HSE06 gives MgZnGe (F-43m) a unit cell volume (12 atoms) of 226.6 Å³.